Within LDA, antifluorite K2O (#225) is found to have a unit cell volume of 234.1 Å³ and a number of atoms in the cell of 12.

HfTa2C3 (I4/mmm) was studied in PBEsol, where its unit cell volume equals 135.7 Å³ and its number of atoms in the cell equals 12.

Ca2Pd6Sb (#12) was studied in r2SCAN, where its unit cell volume (18 atoms) equals 343.1 Å³.

Within r2SCAN, Mo2Ir6B (#164) is found to have a unit cell volume of 124.4 Å³ and a number of atoms in the cell of 9.

Sr4Mn2V2O9 (#69) was studied in PBE+U, where its unit cell volume (Z = 4) equals 1002 Å³.

In3VO6 (#148) was studied in HSE06, where its unit cell volume (hexagonal axes, 60 atoms) equals 739.2 Å³.

Within MACE-MPA-0 (machine-learned potential), Sc2NiTl (#123) is found to have a unit cell volume of 78.74 Å³ and a number of formula units Z of 1.

CsTmMnTe3 (#63) was studied in r2SCAN+rVV10, where its unit cell volume (Z = 4) equals 848.9 Å³.

Within PBEsol, Fe2GaGe (Fm-3m) is found to have a unit cell volume of 183.8 Å³ and a number of atoms in the cell of 16.

Within PBE, CuZn2BS4 (#121) is found to have a unit cell volume of 273.8 Å³, a number of atoms in the cell of 16 and a volume per atom of 17.11 Å³.

Within HSE06, Li2PtH6 (Fm-3m) is found to have a unit cell volume of 297.6 Å³ and a number of formula units Z of 4.

RuPdNiSi6 (P3m1) was studied in PBE, where its unit cell volume equals 134.4 Å³ and its number of atoms in the cell equals 9.